Crystal; Symmetry; Theory; Result; experimental value
trigonal HgInTeI; P3m1; r²SCAN+rVV10; "energy above hull 23 meV/atom; cohesive energy 2.21 eV/atom; density 6.49 g/cm³; formation energy with spin-orbit coupling -0.371 eV/atom"; -
monoclinic Sr2NpZrS6 (strontium neptunium zirconium sulfide); P2_1/c; r²SCAN+rVV10; "energy above hull 24 meV/atom; cohesive energy 5.42 eV/atom; density 4.67 g/cm³; formation energy with spin-orbit coupling -2.099 eV/atom"; -
rhombohedral K2BaHgCl6 (potassium barium mercury chloride); R3; r²SCAN+rVV10; "energy above hull 91 meV/atom; cohesive energy 3.27 eV/atom; density 3.28 g/cm³; formation energy with spin-orbit coupling -2.001 eV/atom"; -
tetragonal Sr2FeO3Cl; P4/nmm; r²SCAN+U; "energy above hull 0.0 meV/atom; density 4.70 g/cm³"; -
orthorhombic Sr2B2O5; Immm; r2SCAN meta-GGA; "energy above hull 91 meV/atom; cohesive energy 6.29 eV/atom; density 3.25 g/cm³"; -
triclinic NH4Li(NH3)4PNH2S3·NH3; P-1; r²SCAN+rVV10; "energy above hull 0.0 meV/atom; cohesive energy 3.41 eV/atom; density 1.36 g/cm³"; -
triclinic MgV6O5F19; P1; r²SCAN+U+rVV10; "energy above hull 39 meV/atom; density 3.45 g/cm³"; -
rhombohedral SrHfO3 (strontium hafnium oxide); R-3c; r2SCAN meta-GGA; "energy above hull 0.0 meV/atom; cohesive energy 6.98 eV/atom; density 7.61 g/cm³; formation energy with spin-orbit coupling -3.645 eV/atom"; "SrHfO3 (monoclinic): formation enthalpy -1827 kJ/mol; SrHfO3 (perovskite): density 7.74 g/cm³ (from unit-cell volume)"
TlSnPS4; Pna21; r²SCAN+rVV10; "energy above hull 2 meV/atom; cohesive energy 3.57 eV/atom; density 4.64 g/cm³; formation energy with spin-orbit coupling -0.449 eV/atom"; TlSnPS4 (orthorhombic): density 4.61 g/cm³ (X-ray density)
zinc-blende BeTe; -; r2SCAN meta-GGA; "energy above hull 0.0 meV/atom; cohesive energy 3.50 eV/atom; density 5.01 g/cm³; formation energy with spin-orbit coupling -0.454 eV/atom"; cohesive energy 661 kJ/mol (heats of formation), density 5.1 g/cm³ (zincblende)
monoclinic Sr2SnS4 (strontium tin sulfide); P2_1/c; r²SCAN+rVV10; "energy above hull 46 meV/atom; cohesive energy 4.43 eV/atom; density 3.85 g/cm³; formation energy with spin-orbit coupling -1.620 eV/atom"; Sr2SnS4 (orthorhombic): density 3.66 g/cm³ (alternative orthorhombic cell, X-ray density)
trigonal Rb3AgCu2F9 (rubidium silver copper fluoride); P-3m1; r2SCAN meta-GGA; "energy above hull 18 meV/atom; cohesive energy 3.67 eV/atom; density 5.03 g/cm³"; -
tetragonal Na2AgNbS4 (sodium silver niobium sulfide); I-42m; r2SCAN meta-GGA; "energy above hull 40 meV/atom; cohesive energy 3.94 eV/atom; density 3.62 g/cm³"; -
monoclinic SrAlVO5 (strontium aluminum vanadium oxide); C2/c; r2SCAN meta-GGA; "energy above hull 72 meV/atom; cohesive energy 6.08 eV/atom; density 4.16 g/cm³"; -
hexagonal Eu(OH)3; -; r2SCAN meta-GGA; "energy above hull 0.0 meV/atom; cohesive energy 4.36 eV/atom; density 5.28 g/cm³"; density 5.37 g/cm³
monoclinic CsLiSrBr4 (cesium lithium strontium bromide); P2_1/m; r²SCAN+rVV10; "energy above hull 25 meV/atom; cohesive energy 3.58 eV/atom; density 3.92 g/cm³"; -
monoclinic Sn2Nb2O7 (tin niobium oxide); C2/m; r2SCAN meta-GGA; "energy above hull 100 meV/atom; cohesive energy 5.84 eV/atom; density 5.66 g/cm³; formation energy with spin-orbit coupling -2.266 eV/atom"; -
FeSeO4; Pmn21; r²SCAN+U; "energy above hull 116 meV/atom; density 4.51 g/cm³"; -
rhombohedral Ac2SnAt2; R-3m; r²SCAN+rVV10; "energy above hull 0.0 meV/atom; density 7.24 g/cm³; formation energy with spin-orbit coupling -1.189 eV/atom"; -
tetragonal LaCu2O4 (lanthanum copper oxide); I4_1/a; r2SCAN meta-GGA; "energy above hull 0.0 meV/atom; density 6.51 g/cm³"; -
orthorhombic LiPa2UO8 (lithium protactinium uranium oxide); F222; r2SCAN meta-GGA; "energy above hull 12 meV/atom; cohesive energy 7.12 eV/atom; density 9.20 g/cm³; formation energy with spin-orbit coupling -3.608 eV/atom"; -
Tl2Ac2ZrSe6; C2/m; r²SCAN+rVV10; "energy above hull 99 meV/atom; cohesive energy 4.71 eV/atom; density 6.50 g/cm³; formation energy with spin-orbit coupling -1.543 eV/atom"; -
trigonal LiSrVF6 (lithium strontium vanadium fluoride); P312; r²SCAN+U; "energy above hull 10 meV/atom; density 3.52 g/cm³"; -
monoclinic Rh2Se2BrCl; Cm; r²SCAN+rVV10; "energy above hull 10 meV/atom; cohesive energy 3.96 eV/atom; density 6.12 g/cm³"; -